formula, space group, case, theory, remark, result
Na3Tb2YTe6, "C2/m, monoclinic", -, r²SCAN+rVV10, -, volume 31 Å³ per atom
ordered Ga0.8Al0.2P0.6As0.4(11-20), "R3m, rhombohedral", thickness t = 5.9 Å, HSE06, -, mean distance to the nearest neighbour 2.363 Å; distance between the film's outermost nuclei 4.509 Å; shortest distance between two atoms 2.322 Å
SiSe2, "I-42d, tetragonal", O(Se), r²SCAN+rVV10 with HSE06 band edges, -, zero phonon line (hole capture at charge -2) 2.92 eV; relaxation energy (hole capture at charge -2) 0.59 eV; mean phonon energy (hole capture at charge -2) 25 meV; lower bound on the Huang Rhys factor (hole capture at charge -2) 23.9; classical barrier to nonradiative capture (hole capture at charge -2) 2.27 eV; emission peak if radiative (hole capture at charge -2) 2.32 eV
Sb4Se3, Pnma, -, LDA, -, hole mass (harmonic mean over directions) 0.159 m_e
ordered TaIrSn0.5Si0.5, "Pm, monoclinic", -, r²SCAN shifted to the HSE06 gap, -, refractive index at long wavelengths 3.89; electronic permittivity 15.1; refractive index at 589 nm 4.70; birefringence at long wavelengths 0.013; birefringence at 589 nm 0.054; onset of direct absorption at 1 per μm 2.15 eV
MgSi2B12, "Pbam, orthorhombic", -, r2SCAN, -, energy of formation -0.1 eV per atom
TiV2, "I4/mmm, tetragonal", -, MEAM (force field), doubtful: it relaxed to a cell whose proportions differ from the given one's by over 8%, lowest optical phonon at the zone centre (negative if imaginary) 241.9 cm⁻¹
wurtzite GaN, P63mc, S on N's site next to interstitial H, r2SCAN, -, metastable transition level above valence band (+2/+1) 2.30 eV; metastable transition level above valence band (+1/0) 0.88 eV